First-principles data

At the r2SCAN+rVV10 level, the PtCoO₂(0001)/NdRhO₃(011) interface shows a shortest film–substrate distance of 2.00 Å and an interface dipole (ID) of 0.84 eV.

At the r2SCAN+rVV10 level, the MgAl₂O₄(100)/Mg₂NF(001) interface shows a shortest film–substrate distance of 1.91 Å.

According to r2SCAN+rVV10, the NiSi₂(111)/LaNi₂(111) interface has a shortest film–substrate distance of 2.23 Å.

At the r2SCAN+rVV10 level, the NbP(001)/NbSb₂(20-1) interface shows a shortest film–substrate distance of 2.65 Å.

According to r2SCAN+rVV10, the Ir(110)/AlN(11-20) interface has a shortest film–substrate distance of 2.07 Å and an interface dipole (ID) of 0.81 eV.

According to r2SCAN+rVV10, Fd-3m Si(111) on P41212 SiO2(101) has a shortest film–substrate distance of 1.65 Å and an interface dipole (ID) of -2.19 eV.

According to r2SCAN+rVV10, the In(110)/IrSi(101) interface, lattice match 2 has a shortest film–substrate distance of 2.71 Å and a contact potential Vc of -1.24 eV.

According to r2SCAN+rVV10, P63/mmc Ti(0001) on F-43m InP(110) has a shortest film–substrate distance of 2.36 Å and an interface dipole (ID) of 0.24 eV.

According to r2SCAN+rVV10, the trigonal SiO₂(10-10)/Zn₂PN₃(100) interface has a shortest film–substrate distance of 1.76 Å.

At the r2SCAN+rVV10 level, I4/mmm TiAl3(101) on P42/mnm ZnSb2O6(100) shows a shortest film–substrate distance of 1.75 Å and an interface dipole (ID) of -1.50 eV.

At the r2SCAN+rVV10 level, P63/mmc PtSb(10-10) on Pnma NaMgF3(010) shows a shortest film–substrate distance of 3.01 Å and an interface dipole (ID) of 0.29 eV.

At the r2SCAN+rVV10 level, the Zr₉S₂(001)/MgS(100) interface shows a shortest film–substrate distance of 2.62 Å and an interface dipole (ID) of 0.64 eV.

At the r2SCAN+rVV10 level, Fm-3m Pt(111) on P-3m1 TiS2(0001) shows a shortest film–substrate distance of 2.27 Å and an interface dipole (ID) of -0.16 eV.

According to r2SCAN+rVV10, the MoP(10-11)/V₂O₅(001) interface has a shortest film–substrate distance of 1.97 Å and an interface dipole (ID) of -3.03 eV.

At the r2SCAN+rVV10 level, the LuMg(100)/BaWO₄(001) interface shows a shortest film–substrate distance of 2.09 Å and an interface dipole (ID) of 1.01 eV.

According to r2SCAN+rVV10, the ZrB₂(10-11)/ZnSe(110) interface has a shortest film–substrate distance of 2.04 Å and an interface dipole (ID) of -0.0769 eV.

At the r2SCAN+rVV10 level, the SrSn(010)/Sc₂O₂S(0001) interface shows a shortest film–substrate distance of 2.51 Å and an interface dipole (ID) of -0.88 eV.

At the r2SCAN+rVV10 level, Im-3m Nb(110) on I41md NbAs(001) shows a shortest film–substrate distance of 2.54 Å.

According to r2SCAN+rVV10, the Nb(110)/SrAgP(10-10) interface has a shortest film–substrate distance of 2.43 Å and an interface dipole (ID) of 1.04 eV.

At the r2SCAN+rVV10 level, the Nb(100)/MgTa₂O₆(100) interface shows a shortest film–substrate distance of 2.05 Å and an interface dipole (ID) of -1.55 eV.

At the r2SCAN+rVV10 level, Fd-3m Bi2Ir2O7(110) on Fm-3m Au(110) shows a shortest film–substrate distance of 2.24 Å and a contact potential Vc of -0.781 eV.

According to r2SCAN+rVV10, the ZnTe(110)/CrSi₂(10-10) interface has a shortest film–substrate distance of 2.48 Å.

At the r2SCAN+rVV10 level, the Cr₃C₂(100)/GeSb₂Te₄(0001) interface shows a shortest film–substrate distance of 2.54 Å and an interface dipole (ID) of 0.12 eV.

According to r2SCAN+rVV10, the Cu(111)/Nd₂O₃(0001) interface has a shortest film–substrate distance of 2.15 Å and an interface dipole (ID) of 1.66 eV.